Computed values

MoSeS/MoSSe vdW heterojunction | r2SCAN+rVV10 | interlayer binding energy: 17.59 meV/Å² | d_int: 3.489 Å | interface dipole barrier: 0.071 eV